Calculated properties

| Formula | Symmetry | Case | Method | Remark | Result |
|---|---|---|---|---|---|
| Mg-Pd-Ag compound Mg2Pd5Ag | Pbam, orthorhombic | - | DFT-r2SCAN | - | density of states at the Fermi level 0.60 per eV per atom |
| Mg2(BO3)F | Pnma | interstitial F | DFT-HSE06 | further charges may be stable | transition level ε(+/0) measured from the VBM 0.15 eV; transition level ε(+/0) measured down from the CBM 6.39 eV; transition level ε(0/−) measured from the VBM 1.46 eV; transition level ε(0/−) measured down from the CBM 5.08 eV |
| magnesium chromium iridium boride Mg2CrIr5B2 | P4/mbm, tetragonal | - | DFT-r2SCAN | - | principal EFG component Vzz at the Mg site -0.38 ×10²¹ V/m²; absolute value of the nuclear quadrupole coupling constant of magnesium 1.84 MHz; highest Mg NQR frequency 0.548 MHz; principal EFG component Vzz at the Cr site -2.29 ×10²¹ V/m²; (Vxx − Vyy)/Vzz at the Cr site 0.00 |
| rubidium copper mercury chloride Rb2CuHgCl5 | Cmc2_1, orthorhombic | - | r2SCAN+rVV10 | - | minimum Cu–Cl interatomic distance 2.23 Å; minimum Hg–Cl interatomic distance 2.54 Å; minimum Rb–Cl interatomic distance 3.15 Å |
| cobalt chromium selenide CoCr2Se4 | C2/m, monoclinic | calculated at 300 K | DFT-r2SCAN | - | phonon frequency below which 50% of the heat is carried 60 cm⁻¹; phonon frequency below which 90% of the heat is carried 135 cm⁻¹ |
| BaPb2SeTe2 | Immm, orthorhombic | - | GLLB-SC | - | calculated minimum direct band gap 2.370 eV |
| V-Rh-Ir compound VRhIr2 | Ama2, orthorhombic | - | DFT-r2SCAN | - | principal EFG component Vzz at the V site 1.78 ×10²¹ V/m²; (Vxx − Vyy)/Vzz at the V site 0.99; absolute value of the nuclear quadrupole coupling constant of vanadium 2.23 MHz; highest V NQR frequency 0.428 MHz; principal EFG component Vzz at the Rh site 2.46 ×10²¹ V/m²; (Vxx − Vyy)/Vzz at the Rh site 0.84 |
| chromium iron boride CrFe2B4 | Immm, orthorhombic | - | DFT-r2SCAN | - | net magnetic moment μ 0.00 Bohr magnetons per atom |
| lithium silver tin selenide LiAgSn2Se4 | Fmm2, orthorhombic | - | DFT-HSE06 | - | calculated band gap with SOC 0.00 eV |
| Pd-Ga-Al compound Pd5GaAl2 | Pbam, orthorhombic | - | DFT-r2SCAN | - | imaginary part of the dielectric constant due to interband transitions at 0.5 eV 55; imaginary part of the dielectric constant due to interband transitions at 0.75 eV 66; imaginary part of the dielectric constant due to interband transitions at 1 eV 56; imaginary part of the dielectric constant due to interband transitions at 1.25 eV 34; imaginary part of the dielectric constant due to interband transitions at 1.5 eV 25; imaginary part of the dielectric constant due to interband transitions at 2 eV 17 |
| ordered In0.2Ga0.8P(11-20) slab | R3m, rhombohedral | thickness t = 3.9 Å | DFT (LDA) | - | surface EA 3.93 eV |
| ordered V3Sn0.5Ge0.5 | Pm-3, cubic | - | PET-OMat-S (machine-learned potential) | - | atomic volume 14.4 Å3/atom |